Calculated properties

Calculations on ordered Ti$_2$Ta$_{0.5}$Nb$_{0.5}$ (No. 2) with DFT-r2SCAN yield a V$_{zz}$(Ta) of 3.41 ×10²¹ V/m², a (V$_{xx}$ − V$_{yy}$)/V$_{zz}$ at the Ta site of 0.30, a modulus of the tantalum nuclear quadrupole coupling e²Qq/h of 261 MHz, a max. NQR freq. (Ta) of 55.5 MHz, a V$_{zz}$(Nb) of 6.76 ×10²¹ V/m² and a (V$_{xx}$ − V$_{yy}$)/V$_{zz}$ at the Nb site of 0.54.

Calculations on Mn$_2$O$_5$V (No. 15) with r²SCAN+U yield a V$_{zz}$(V) of 2.47 ×10²¹ V/m², a (V$_{xx}$ − V$_{yy}$)/V$_{zz}$ at the V site of 0.27, a modulus of the vanadium nuclear quadrupole coupling e²Qq/h of 3.10 MHz and a max. NQR freq. (V) of 0.660 MHz.

With r²SCAN+rVV10, we obtain for C5H5BF3NO (P-1) a V$_{zz}$(B) of 0.38 ×10²¹ V/m², a (V$_{xx}$ − V$_{yy}$)/V$_{zz}$ at the B site of 0.25, a modulus of the boron nuclear quadrupole coupling e²Qq/h of 0.372 MHz, a max. NQR freq. (B) of 0.188 MHz, a V$_{zz}$(O) of 11.8 ×10²¹ V/m² and a (V$_{xx}$ − V$_{yy}$)/V$_{zz}$ at the O site of 0.68.

With DFT-r2SCAN, we obtain for Ca$_3$Sr$_2$Zn$_4$ (No. 14) a V$_{zz}$(Sr) of -3.18 ×10²¹ V/m², a (V$_{xx}$ − V$_{yy}$)/V$_{zz}$ at the Sr site of 0.72, a modulus of the strontium nuclear quadrupole coupling e²Qq/h of 23.5 MHz and a max. NQR freq. (Sr) of 3.74 MHz.

With DFT-r2SCAN, we obtain for Y3ScAl4 (P4/mmm) a V$_{zz}$(Sc) of 0.59 ×10²¹ V/m², a (V$_{xx}$ − V$_{yy}$)/V$_{zz}$ at the Sc site of 0.00, a modulus of the scandium nuclear quadrupole coupling e²Qq/h of 3.16 MHz and a max. NQR freq. (Sc) of 0.676 MHz.

Calculations on TiTa2Al (P4/mmm) with DFT-r2SCAN yield a V$_{zz}$(Ti) of -6.82 ×10²¹ V/m², a (V$_{xx}$ − V$_{yy}$)/V$_{zz}$ at the Ti site of 0.00, a modulus of the titanium nuclear quadrupole coupling e²Qq/h of 40.7 MHz, a max. NQR freq. (Ti) of 8.73 MHz, a V$_{zz}$(Ta) of 9.38 ×10²¹ V/m² and a (V$_{xx}$ − V$_{yy}$)/V$_{zz}$ at the Ta site of 0.45.

Calculations on V2WFe (P4/mmm) with DFT-r2SCAN yield a V$_{zz}$(V) of 0.79 ×10²¹ V/m², a (V$_{xx}$ − V$_{yy}$)/V$_{zz}$ at the V site of 0.00, a modulus of the vanadium nuclear quadrupole coupling e²Qq/h of 0.999 MHz, a max. NQR freq. (V) of 0.214 MHz, a V$_{zz}$(W) of 12.6 ×10²¹ V/m² and a (V$_{xx}$ − V$_{yy}$)/V$_{zz}$ at the W site of 0.00.

With DFT-r2SCAN, we obtain for RhScZn$_4$ (No. 216) a V$_{zz}$(Sc) of 0.00 ×10²¹ V/m², a V$_{zz}$(Rh) of 0.00 ×10²¹ V/m², a V$_{zz}$(Zn) of -1.47 ×10²¹ V/m², a (V$_{xx}$ − V$_{yy}$)/V$_{zz}$ at the Zn site of 0.00, a modulus of the zinc nuclear quadrupole coupling e²Qq/h of 4.33 MHz and a max. NQR freq. (Zn) of 1.30 MHz.

With DFT-r2SCAN, we obtain for Ag$_4$In$_9$Y$_{11}$ (No. 65) a V$_{zz}$(Ag) of 2.67 ×10²¹ V/m² and a (V$_{xx}$ − V$_{yy}$)/V$_{zz}$ at the Ag site of 0.78.

With DFT-r2SCAN, we obtain for Al$_3$NiV$_{12}$ (No. 47) a V$_{zz}$(Ni) of -0.16 ×10²¹ V/m², a (V$_{xx}$ − V$_{yy}$)/V$_{zz}$ at the Ni site of 0.19, a modulus of the nickel nuclear quadrupole coupling e²Qq/h of 0.636 MHz and a max. NQR freq. (Ni) of 0.320 MHz.

With DFT-r2SCAN, we obtain for InSnY (No. 63) a V$_{zz}$(Sn) of 19.4 ×10²¹ V/m² and a (V$_{xx}$ − V$_{yy}$)/V$_{zz}$ at the Sn site of 0.80.

Calculations on MoW$_{14}$Zr (No. 65) with DFT-r2SCAN yield a V$_{zz}$(Zr) of -1.46 ×10²¹ V/m², a (V$_{xx}$ − V$_{yy}$)/V$_{zz}$ at the Zr site of 0.83, a modulus of the zirconium nuclear quadrupole coupling e²Qq/h of 6.22 MHz, a max. NQR freq. (Zr) of 1.69 MHz, a V$_{zz}$(Mo) of -3.27 ×10²¹ V/m² and a (V$_{xx}$ − V$_{yy}$)/V$_{zz}$ at the Mo site of 0.45.